Calculated properties

lanthanum lead bismuth oxide La6PbBiO2 (No. 225) | DFT (r2SCAN) | density 8.13 g/cm³ | energy above competing phases 69 meV/atom | cohesive energy 5.08 eV/atom | states at Fermi level 1.05 per eV per atom
potassium cobalt oxide K2CoO2 (No. 63) | r2SCAN+rVV10 | largest atomic moment 2.18 μB | magnetisation 0.00 T | lead of parallel spins over the best other order -170.2 meV per magnetic atom